| Formula | Space group | Method | Result |
|---|---|---|---|
| F$_{4}$FrH$_{5}$I$_{2}$O$_{6}$ | P2$_{1}$/c, monoclinic | r2SCAN | V/N 14.1 Å3/atom |
| Rb2CuTaS4 | Fddd | r²SCAN+rVV10 | ⟨q$_{Bader}$⟩(Rb) 0.84 e; ⟨q$_{Bader}$⟩(Cu) 0.46 e; ⟨q$_{Bader}$⟩(Ta) 1.97 e; ⟨q$_{Bader}$⟩(S) -1.03 e |